Calculated properties

compound & symmetry & case & functional & remark & result \\
\hline
ZnGaAlTe₄ & I4̄ & - & r2SCAN+rVV10 & without LO-TO splitting & highest Γ-point phonon frequency 324 1/cm \\
La4Al2O9 & P21/c & - & r2SCAN+SOC & - & energy separation of the spin-split valence bands 0.00 meV; spin-splitting parameter α of the valence band 0.00 eV Å; CB spin splitting 0.00 meV; CB spin-splitting coefficient α 0.00 eV Å \\
Ba2SrFeO6 & I4/m & (100) surface, 11.8 Å film & PBEsol+DMFT & - & largest long-lived d-shell local moment in the paramagnetic state 2.791 μ_B; max. d-shell μ_inst 3.073 μ_B \\
TaNb₁₄Ge & P4/mmm & - & r²SCAN & - & mean net atomic charge of Ta from Bader analysis -0.10 e; mean net atomic charge of Nb from Bader analysis 0.09 e; mean net atomic charge of Ge from Bader analysis -1.17 e \\
AlGeSe & P2/m & - & r2SCAN+rVV10 & - & ρ_calc 4.01 g/cm3; decomposition energy (negative if stable) 35 meV atom⁻¹; cohesive energy (E_coh) 4.05 eV/atom \\
Eu₃Ga₅ & Cmcm & - & r²SCAN & - & (ρλ)_max (worst transport axis) 93.5 ×10⁻¹⁶ Ω m² \\
KLiCN₂ & P2/c & - & r²SCAN & - & K-site Vzz 1.91 ×10²¹ V/m²; asymmetry parameter of the electric field gradient at K 0.61; modulus of the potassium nuclear quadrupole coupling e²Qq/h 2.78 MHz; frequency of the uppermost K NQR line 1.47 MHz; Li-site Vzz 0.22 ×10²¹ V/m²; asymmetry parameter of the electric field gradient at Li 0.81 \\
MgTi₂O₄ & I4₁/a & - & r2SCAN+U & - & orientation-averaged linear CTE (1000 K) 7.5 10⁻⁶/K; orientation-averaged linear CTE (1300 K) 7.6 10⁻⁶/K \\
Ba₃WO₅Br₂ & Cmcm & - & r²SCAN & - & atomic volume 22.1 A^3/atom \\
CaMg2Sn2 & I4/mmm & - & r²SCAN & - & bulk modulus B0 44 GPa \\
Mg₂ZnSe₂S & Cmc2₁ & - & r²SCAN & - & root-mean-square displacement of Mg along one axis at 0 K 0.060 angstrom; root-mean-square displacement of Zn along one axis at 0 K 0.049 angstrom; root-mean-square displacement of Se along one axis at 0 K 0.045 angstrom; root-mean-square displacement of S along one axis at 0 K 0.052 angstrom \\
Ba₂LaAg₅Se₆ & C2/m & - & HSE06 & - & calculated minimum vertical gap between the valence and conduction bands 2.13 eV; calculated band gap with SOC 1.93 eV \\